HfZr2C2 (space group #12); first-order quasi-harmonic phonons in HSE06 (with r2SCAN's k-mesh correction); HSE06 direction-averaged linear CTE at 300 K: 5.1 ppm/°C; mean αL (HSE06, 300–1000 K): 6.0 ppm/°C; mode-averaged Gruneisen parameter ⟨γ⟩ from HSE06 at T = 300 K: 1.21; thermal pressure coefficient γV at 300 K calculated with HSE06: 2.59 MPa/K; KR (300 K, HSE06): 167.8 GPa; HSE06 isobaric heat capacity at 300 K: 100.0 J/(mol K)
LaCoO3 (space group #167); r2SCAN+U; constant-volume heat capacity at 50 K: 15.0 J/(mol K); constant-volume heat capacity at 100 K: 42.0 J/(mol K); constant-volume heat capacity at 200 K: 80.5 J/(mol K); constant-volume heat capacity at 298 K: 99.5 J/(mol K); constant-volume heat capacity at 600 K: 117.0 J/(mol K); constant-volume heat capacity at 1000 K: 122.0 J/(mol K) [experiment: heat capacity 106 J/(mol K) (298 K)]
MgZnSe2 (space group Pmn21); r2SCAN+rVV10; lattice vibrational entropy at 50 K: 18.4 J/(mol K); lattice vibrational entropy at 100 K: 50.0 J/(mol K); lattice vibrational entropy at 200 K: 102.0 J/(mol K); lattice vibrational entropy at 298 K: 137.6 J/(mol K); lattice vibrational entropy at 600 K: 204.8 J/(mol K); lattice vibrational entropy at 1000 K: 255.2 J/(mol K)
Nb6W2Mo (space group C2/m); DFT (r2SCAN); energy above the hull (EAH): 27 meV per atom; atomisation energy per atom: 6.72 eV/atom; total DOS at the Fermi energy: 0.95 per eV per atom; band value of the electronic specific heat coefficient: 20.07 mJ/(mol K²); ρ: 10.99 g/cm^3; formation energy with SOC: -0.026 eV/atom
V (space group #229); DFT (r2SCAN); directionally averaged linear coefficient of thermal expansion (CTE) at 300 K: 8.145 ppm/°C; Grüneisen coefficient at a temperature of 300 K: 1.562; Cp(300 K): 24.65 J/(mol K); S_298.15: 30.61 J/(mol K) [experiment: linear thermal expansion coefficient 8.3 10⁻⁶/K (bcc, 273 to 373 K), Grüneisen parameter 1.29, heat capacity 24.9 J/(mol K) (bcc, 293 K), standard entropy 28.91 J/(mol K) (bcc, 298.15 K)]
TiPt2Se6 (space group #164), at 6 GPa; PBEsol+DMFT; electronic specific heat coefficient: 7.065 mJ/(mol K²)
cubic Ti2C; DFT (r2SCAN); energy above the hull (EAH): 5 meV per atom; atomisation energy per atom: 6.41 eV/atom; total DOS at the Fermi energy: 0.38 per eV per atom; band value of the electronic specific heat coefficient: 2.67 mJ/(mol K²); ρ: 4.47 g/cm^3
EuPtGe3 (space group I4mm); DFT (r2SCAN); energy above the hull (EAH): 0.0 meV per atom; atomisation energy per atom: 4.59 eV/atom; total DOS at the Fermi energy: 0.38 per eV per atom; band value of the electronic specific heat coefficient: 4.55 mJ/(mol K²); ρ: 9.33 g/cm^3; formation energy with SOC: -0.688 eV/atom
Ta2Ni3B2 (space group #65); DFT (r2SCAN); energy above the hull (EAH): 111 meV per atom; atomisation energy per atom: 6.52 eV/atom; total DOS at the Fermi energy: 0.43 per eV per atom; band value of the electronic specific heat coefficient: 7.07 mJ/(mol K²); ρ: 12.09 g/cm^3; formation energy with SOC: -0.484 eV/atom
CsBa2Cr2F11 (space group #139); r2SCAN+U; lattice vibrational entropy at 50 K: 61 J/(mol K); lattice vibrational entropy at 100 K: 160 J/(mol K); lattice vibrational entropy at 200 K: 330 J/(mol K); lattice vibrational entropy at 298 K: 458 J/(mol K); lattice vibrational entropy at 600 K: 714 J/(mol K); lattice vibrational entropy at 1000 K: 912 J/(mol K)
YOF (space group Pnma); DFT (r2SCAN); inverse compressibility at 300 K: 124 GPa; isobaric heat capacity at 300 K: 62.7 J/(mol K); specific heat capacity at 300 K: 0.507 J/g·K
VWGe4 (space group #12); PBEsol+DMFT; electronic specific heat coefficient: 6.570 mJ/(mol K²)
PuOsGeH2 (space group Cmcm); DFT (r2SCAN); energy above the hull (EAH): 4 meV per atom; atomisation energy per atom: 4.44 eV/atom; total DOS at the Fermi energy: 0.27 per eV per atom; band value of the electronic specific heat coefficient: 3.20 mJ/(mol K²); ρ: 13.63 g/cm^3; formation energy with SOC: -0.447 eV/atom
Ca2Pt6Si (space group #12); DFT (r2SCAN); energy above the hull (EAH): 31 meV per atom; atomisation energy per atom: 5.68 eV/atom; total DOS at the Fermi energy: 0.31 per eV per atom; band value of the electronic specific heat coefficient: 6.57 mJ/(mol K²); ρ: 13.39 g/cm^3; formation energy with SOC: -0.864 eV/atom
NbV4Fe5 (110) surface (space group #123), 4.0 Å film; PBEsol+DMFT; electronic specific heat coefficient: 30.35 mJ/(mol K²)
La3InAl2 (space group #164); DFT (r2SCAN); energy above the hull (EAH): 72 meV per atom; atomisation energy per atom: 4.02 eV/atom; total DOS at the Fermi energy: 0.30 per eV per atom; band value of the electronic specific heat coefficient: 4.26 mJ/(mol K²); ρ: 5.61 g/cm^3